Computed values

SrZnOSe (Pnma) by r2SCAN meta-GGA => C44 38.4 GPa, C55 25.3 GPa, C66 18.3 GPa
α-CaCr$_2$O$_4$ by r²SCAN+U => C11 288 GPa, C12 59.2 GPa, C13 89.7 GPa, C22 269 GPa, C23 68.4 GPa, C33 289 GPa